Calculated properties

Task: estimate the PBEsol result for AgAsLiMnTe<sub>4</sub> (space group I-4, #82).
Answer: conventional cell volume 475.8 Å³ and number of atoms in the cell 16

Task: estimate the r²SCAN result for Ga<sub>6</sub>Mn<sub>6</sub>Sc (space group Amm2, #38).
Answer: unit cell volume (Z = 2) 400.4 Å³

Task: estimate the HISS result for RbKMoCl4Br2 (space group C2).
Answer: cell volume V 545.0 Å³ and number of formula units Z 2

Q: What does RPBE give for ordered Zr<sub>0.25</sub>Ti<sub>1.75</sub>N (space group Amm2, #38)?
A: The unit cell volume is 316.9 Å³, the number of atoms in the cell is 24 and the volume per atom is 13.20 Å³.

Task: estimate the EAM (force field) result for AlCuPt<sub>2</sub> (space group P4mm, #99).
Answer: cell volume 57.05 Å³ and number of formula units Z 1

Task: estimate the LDA result for Pb2ZrSnO6 (space group P4/mmm).
Answer: cell volume (10 atoms) 134.4 Å³

Task: estimate the PET-OMat-S (machine-learned potential) result for GaPt<sub>10</sub>Sn (space group P-1, #2).
Answer: conventional cell volume 190.8 Å³ and number of atoms in the cell 12

Q: What does HSE06 give for Al<sub>5</sub>CuFeLa (space group Imm2, #44)?
A: The conventional cell volume (Z = 2) is 278.1 Å³.

Task: estimate the r²SCAN result for NaTlRuF6 (space group F-43m).
Answer: unit cell volume (36 atoms) 561.7 Å³

Q: What does PBEsol give for barium metatantalate (BaTa<sub>2</sub>O<sub>6</sub>) (space group P-31m, #162)?
A: The volume of the unit cell (9 atoms) is 138.9 Å³ and the volume per atom is 15.44 Å³.

Task: estimate the r2SCAN+U result for Mg<sub>3</sub>O<sub>8</sub>Ti<sub>3</sub> (space group C2/m, #12).
Answer: conventional cell volume 306.6 Å³ and number of formula units Z 2

Task: estimate the HSE06 result for Nb<sub>3</sub>W (space group Pm-3n, #223).
Answer: unit cell volume 140.7 Å³ and number of atoms in the cell 8

Q: What does HISS give for As<sub>4</sub>Ga<sub>2</sub>Sr<sub>3</sub> (space group C2/c, #15)?
A: The cell volume (Z = 4) is 968.2 Å³ and the volume per atom is 26.89 Å³.

Q: What does PBE give for Se<sub>3</sub>SiZn (space group R3c, #161)?
A: The cell volume V (hexagonal axes) is 629.9 Å³ and the number of atoms in the cell is 30.

Q: What does LDA give for cubic cesium hexabromostannate?
A: The conventional cell volume is 1166 Å³, the number of atoms in the cell is 36 and the volume per atom is 32.39 Å³.

Q: What does revPBE give for Al<sub>2</sub>Cu (space group P-3m1, #164)?
A: The volume of the unit cell (3 atoms) is 44.75 Å³.